| compound | space group | theory | remark | result |
|---|---|---|---|---|
| monoclinic InGa$_2$Al$_3$AsP$_5$ | Cm, no. 8 | DFT (r2SCAN) | - | conventional cell volume 519.7 Å³; number of atoms in the cell 24 |
| hexagonal Zr$_3$Cu$_4$Si$_2$ | P$\bar{6}$2m, no. 189 | SevenNet-0 (machine-learned potential) | - | volume of the conventional unit cell (Z = 1) 141.0 Å³ |
| N | P63/mmc | rev-vdW-DF2 | doubtful: two programs disagree under rev-vdW-DF2 | unit cell volume (4 atoms) 90.24 Å³ |
| tetragonal RuPt$_4$Ni$_3$ | I4/mmm, no. 139 | DFT-PBEsol | - | unit cell volume (16 atoms) 210.7 Å³ |
| trigonal ordered HfSe$_{0.5}$S$_{1.5}$ | P$\bar{3}$m1, no. 164 | r2SCAN+rVV10 | - | unit-cell volume (12 atoms) 277.4 Å³ |
| PdNbS2 | P63/mmc | DFT (r2SCAN) | - | unit cell volume 143.8 Å³; number of atoms in the cell 8 |
| rhombohedral CdSnGe$_2$O$_6$ | R3, no. 146 | rVV10 | doubtful: it relaxed to a cell whose proportions differ from the given one's by over 8% | unit cell volume (hexagonal axes, Z = 3) 395.2 Å³ |
| tetragonal Ru$_4$HfTaSi$_4$ | P4/mmm, no. 123 | WC | - | cell volume V (10 atoms) 149.8 Å³ |
| tetragonal ordered Li$_{0.5}$Rb$_{0.5}$NaS | P4mm, no. 99 | SOGGA11 | - | unit cell volume 179.1 Å³; number of atoms in the cell 6 |
| monoclinic ordered Cs$_{0.75}$Rb$_{0.25}$GaS$_2$ | C2, no. 5 | DFT-PBE | - | conventional cell volume 1040 Å³; number of atoms in the cell 32; volume per atom 32.49 Å³ |
| orthorhombic Ir$_2$AsPO$_8$ | Imm2, no. 44 | rMS-RPBEl | - | cell volume V 243.6 Å³; number of formula units Z 2 |
| monoclinic SbIn | C2/m, no. 12 | DFT (r2SCAN) | - | cell volume V 108.9 Å³; number of formula units Z 2 |